First-principles data

Within PBE, PbSrHf2O6 (space group P4mm, tetragonal) is found to have a unit-cell volume of 143.4 Å³, a number of formula units Z of 1 and a volume per atom of 14.34 Å³.
RuNi2Cu2 (space group I4/mmm, tetragonal) was studied in PET-OMat-S (machine-learned potential), where its volume of the conventional unit cell equals 119.0 Å³ and its number of atoms in the cell equals 10.
Within r²SCAN, TlBa2BiO6 (space group Fm-3m, cubic) is found to have a volume of the unit cell (Z = 4) of 636.0 Å³.
Nb2VO3 (space group P4/mmm, tetragonal) was studied in r²SCAN, where its conventional cell volume equals 141.8 Å³ and its number of atoms in the cell equals 12.
NaNd3CuHf(SO4)4(TeO3)4 (space group P1) was studied in r2SCAN+U, where its unit cell volume (42 atoms) equals 588.4 Å³.
ZrNi2Si2 (space group I4/mmm, tetragonal) was studied in r2SCAN+rVV10, where its volume of the conventional unit cell equals 134.7 Å³ and its number of atoms in the cell equals 10.
Within PBEsol, CaF2-type nickel disilicide is found to have a cell volume V of 156.9 Å³, a number of atoms in the cell of 12 and a volume per atom of 13.07 Å³.
WMo (space group Cmmm) was studied in MACE-MPA-0 (machine-learned potential), where its unit cell volume equals 63.40 Å³ and its number of formula units Z equals 2.
Within PBEsol, ZrIr2Sn (space group Cmcm, orthorhombic) is found to have a volume of the conventional unit cell (16 atoms) of 282.9 Å³ and a volume per atom of 17.68 Å³.
Within PBE, Hg2CuTi-type Ti2MnAl is found to have a cell volume (Z = 4) of 243.0 Å³.
Within PBE, InSn5 (space group F222, orthorhombic) is found to have a volume of the conventional unit cell of 680.2 Å³ and a number of atoms in the cell of 24.
Within PBEsol, YInAl2N4 (space group Pmm2, orthorhombic) is found to have a volume of the conventional unit cell (8 atoms) of 87.65 Å³.
Sc2Sb (space group P4/nmm, tetragonal) was studied in r2SCAN+rVV10, where its unit-cell volume equals 138.5 Å³ and its number of atoms in the cell equals 6.
Within PBE, NiPt (space group Pm-3m) is found to have a unit-cell volume of 26.65 Å³ and a number of atoms in the cell of 2.
FrBeF3 (space group Pnma, orthorhombic) was studied in r²SCAN, where its volume of the unit cell equals 385.6 Å³, its number of atoms in the cell equals 20 and its volume per atom equals 19.28 Å³.
GeSi3O8 (space group Cmmm, orthorhombic) was studied in r²SCAN, where its cell volume equals 196.0 Å³ and its number of atoms in the cell equals 24.
Ruddlesden–Popper Sr3Ti2O7 (space group I4/mmm, tetragonal) was studied in r2SCAN+D3(BJ)-ATM, where its unit cell volume equals 307.5 Å³ and its number of formula units Z equals 2.
RbTlSc2Se4 (space group P-6m2, hexagonal) was studied in GAM, where its unit cell volume equals 229.8 Å³, its number of atoms in the cell equals 8 and its volume per atom equals 28.73 Å³.
Within r²SCAN, CaCu3Rh4O12 (space group Im-3, cubic) is found to have a unit cell volume of 403.2 Å³ and a number of atoms in the cell of 40.
full-Heusler MnCo2Ge was studied in r²SCAN, where its conventional cell volume (16 atoms) equals 185.0 Å³ and its volume per atom equals 11.56 Å³.
Within r2SCAN+U+rVV10, MoSeF7 (space group P-3m1, trigonal) is found to have a unit cell volume of 284.4 Å³ and a number of atoms in the cell of 18.
Within r2SCAN+rVV10, Au3Sn4 (space group R-3m, rhombohedral) is found to have a volume of the unit cell (hexagonal axes, 21 atoms) of 495.2 Å³ and a volume per atom of 23.58 Å³.
NaLi2TlI4 (space group I-42m, tetragonal) was studied in r2SCAN+rVV10, where its cell volume V (Z = 2) equals 646.1 Å³.
Within r²SCAN, Ag3VO4 (space group R3m) is found to have a unit cell volume (hexagonal axes) of 354.5 Å³ and a number of atoms in the cell of 24.
Li2PbHfF8 (space group I-4, tetragonal) was studied in r²SCAN, where its volume of the unit cell (24 atoms) equals 297.6 Å³.
Within MACE-MPA-0 (machine-learned potential), Co2Ni3Si10 (space group Immm, orthorhombic) is found to have a unit cell volume (Z = 2) of 395.7 Å³ and a volume per atom of 13.19 Å³.
SrCo4Ge6 (space group I-42m) was studied in r²SCAN, where its unit cell volume (Z = 2) equals 340.3 Å³.
Mg2SnSiAs4 (space group I-42m, tetragonal) was studied in PBEsol, where its unit cell volume equals 404.1 Å³ and its number of atoms in the cell equals 16.
Within r²SCAN, K3Ag2AuAs2 (space group P1) is found to have a conventional cell volume of 441.4 Å³, a number of formula units Z of 2 and a volume per atom of 27.59 Å³.
Ag2ZnGeH8 (space group P3m1) was studied in r²SCAN, where its cell volume equals 171.7 Å³ and its number of atoms in the cell equals 12.
HgZnS2 (space group Pmc21, orthorhombic) was studied in r²SCAN, where its unit cell volume equals 180.4 Å³, its number of formula units Z equals 2 and its volume per atom equals 22.55 Å³.
Within r2SCAN+rVV10, CsNiAs (space group P4/nmm, tetragonal) is found to have a unit cell volume (Z = 2) of 193.5 Å³.